Calculated properties

- Sb2TeS2 (C2/m): r2SCAN+rVV10 cell volume V (Z = 4) 580.4 Å³
- V5Ga2C3 (R-3m): SG4 unit cell volume (hexagonal axes) 330.4 Å³, number of formula units Z 3, volume per atom 11.01 Å³
- V2Fe (Fmmm): PET-OMat-S (machine-learned potential) cell volume (Z = 4) 148.4 Å³
- SbAs3Se6 (P1): r2SCAN+rVV10 unit-cell volume (Z = 2) 536.6 Å³, volume per atom 26.83 Å³